[rev-vdW-DF2] VCl3 (space group R-3): spin moment of V = 1.70 μB